Computed values

According to r²SCAN+rVV10, a random substitutional alloy of HfxZr1−xSe3 (x = 0.9) (space group P2_1/m, #11) has a mean nearest-neighbour Hf–Se distance of 2.76 Å and a mean nearest-neighbour Zr–Se distance of 2.78 Å.

According to r2SCAN, tetragonal hafnium nickel arsenide (HfNi4As2) (space group P4_2/mnm, #136) has a modulus of rigidity (G) of 64.5 GPa, a tensile modulus of 174 GPa, a Poisson's coefficient ν of 0.35, a volumetric mass density of 10.3 g/cm3, a bulk modulus (K) of 190 GPa and an elastic anisotropy (universal index) of 0.16.

At the HSE06 level, orthorhombic silver tantalum oxide (AgTa3O8) (space group Ibam, #72) shows a calculated direct gap Eg^dir of 3.80 eV, a bandgap calculated with spin–orbit coupling (SOC) of 3.75 eV, a volumetric mass density of 9.74 g/cm3 and an energy above the lowest-energy combination of other phases of 21 meV per atom.

At the r²SCAN+rVV10 level, tetragonal Tl2TaSCl5 (space group I4mm, #107) shows an effective hole mass parallel to the ab plane of 0.86 m₀ and a mh* (∥ c) of 2.9 m₀.

At the r²SCAN+U+rVV10 level, monoclinic francium titanium iodide (FrTiI3) (space group C2/m, #12) shows a highest spin moment in any atom-centred sphere of 1.73 Bohr magnetons.

At the HSE06 + spin-orbit coupling level, hole-type charge carriers in rhombohedral hafnium disulfide (HfS2) (space group R-3m, #166) shows a max. power factor/τ (T = 300 K) of 16 ×10¹⁰ W/(m K² s), a max. power factor/τ (T = 600 K) of 36 ×10¹⁰ W/(m K² s) and a max. power factor/τ (T = 900 K) of 59 ×10¹⁰ W/(m K² s).

According to mTASK, trigonal Sn3Ge2Pb7 (space group P3m1, #156) has an electronic DOS in a window of about ±0.4 eV centered on the Fermi energy of 0.178 states/eV per atom.

According to r2SCAN, orthorhombic Ca-Y-Pt compound CaY3Pt2 (space group Pmc2_1, #26) has a partial DOS of Ca 3d states at EF per eV and Ca atom of 0.53, a partial DOS of Y 4d states at EF per eV and Y atom of 1.22 and a partial DOS of Pt 5d states at EF per eV and Pt atom of 0.14.

According to PBEsol+DMFT, tetragonal Mn-Fe-Al compound Mn2FeAl3(101) (space group P4/mmm, #123) (8.1 Å thick film) has a long-time d-shell moment in the paramagnet (maximum over sites) of 3.630 Bohr magnetons and a highest instantaneous on-site magnetic moment of the d electrons of 3.752 Bohr magnetons.

According to r2SCAN, olivine magnesium orthosilicate has a temperature coefficient of the valence band edge at 300 K (fixed lattice) of 0.36 meV/K, a ZPR_v at fixed lattice constants of 392 meV and a phonon-induced shift of the valence band top at T = 300 K in a fixed cell of 439 meV.

According to r²SCAN+rVV10 shifted to the HSE06 gap, trigonal thallium silver cerium bromide (TlAgCeBr6) (space group P-31c, #163) has a calculated excess of the optical onset over the energy gap of 0.15 eV, a direct-transition absorption onset at α = 10 × 10⁴ cm⁻¹ of 1.77 eV, an α at 589 nm (direct transitions only) of 27 per μm and an ideal solar cell efficiency for a 0.5 μm thick absorber with direct absorption only of 28.0 %.

At the HSE06 level, Cs2KSb2Cl9 (space group P-3m1) shows a calculated direct gap Eg^dir of 2.96 eV, a bandgap calculated with spin–orbit coupling (SOC) of 2.64 eV and a calculated SOC-corrected minimum direct gap of 2.78 eV.

At the r²SCAN+rVV10 level, monoclinic ScAs3S6 (space group P2_1/m, #11) shows a hole effective mass along b of 0.91 m₀, a hole effective mass mh* at 28° from [001] of 1.1 m₀ and a hole effective mass at 28 degrees from the direction perpendicular to the bc plane of 2.5 m₀.

According to r2SCAN, tetragonal Ca-Cu-In compound Ca4CuIn3 (space group P4/mmm, #123) has an average net Bader charge per Ca atom of 1.30 e, an average net Bader charge per Cu atom of -1.36 e and an average net Bader charge per In atom of -1.28 e.

At the LDA level, orthorhombic platinum cobalt silicide (PtCo3Si8) (space group Cmmm, #65) shows an electronic DOS in a window of about ±0.4 eV centered on the Fermi energy of 0.291 states/eV per atom.

At the r2SCAN level, trigonal KSnIO6 (space group P312, #149) shows a principal EFG component Vzz at the K site of -1.96 ×10²¹ V/m², a (Vxx − Vyy)/Vzz at the K site of 0.00, a size of the K NMR quadrupolar coupling CQ of 2.85 MHz, a highest K NQR frequency of 1.43 MHz, a principal EFG component Vzz at the Sn site of 6.98 ×10²¹ V/m² and a (Vxx − Vyy)/Vzz at the Sn site of 0.00.

At the r2SCAN level, monoclinic lanthanum nickel indium germanide (La4Ni2InGe4) (space group C2/m, #12) shows a CIELAB lightness L* of 76, an a* (CIELAB colour) of 2, a CIE 1976 b* coordinate of 1 and a CIE 1976 a,b chroma of 2.

According to r2SCAN, rhombohedral RbSb(AsO4)2 (space group R-3, #148) has an energy above the convex hull of 0.0 meV per atom, a cohesive energy Ec of 4.17 eV atom⁻¹, a volumetric mass density of 4.20 g/cm3 and a spin-orbit-corrected formation energy per atom of -1.522 eV atom⁻¹.

At the r2SCAN level, Sc5Co4Al (space group P4/mmm) shows a distance between the nearest scandium and cobalt atoms of 2.67 Å and a distance between the nearest scandium and aluminum atoms of 2.95 Å.

According to LDA, BiSF (space group P63mc) (remark: doubtful) has an electron effective mass of 0.40 m₀.

At the HSE06 level, monoclinic silver arsenide (Ag3As11) (space group Cm, #8) (-1% (001) biaxial strain) shows a softest optical mode frequency at q = 0 (negative if unstable) of 38.94 cm^-1.

According to r2SCAN, SnNb5Se8 (space group C2/m) has an interband imaginary permittivity ε″ at 0.5 eV of 39, an interband imaginary permittivity ε″ at 0.75 eV of 23, an interband imaginary permittivity ε″ at 1 eV of 23, an interband imaginary permittivity ε″ at 1.25 eV of 24, an interband imaginary permittivity ε″ at 1.5 eV of 20 and an interband imaginary permittivity ε″ at 2 eV of 16.

According to r2SCAN, Y3Rh2AgIn3 (space group P-62m) has a free-carrier plasma frequency of 4.2 eV, a ⟨v_F²⟩^(1/2) of 0.50 ×10⁶ m/s, a N_↑(EF) + N_↓(EF) of 0.57 per eV per atom, an electron-phonon coupling strength of 0.44, a transport electron-phonon coupling constant of 0.48 and a phonon energy ħω where cumulative λtr(ω) reaches λtr/2 of 12 meV.

According to r2SCAN, trigonal hafnium titanium nitride (Hf2Ti3N4) (space group P-3m1, #164) has a bulk modulus B of 242 GPa.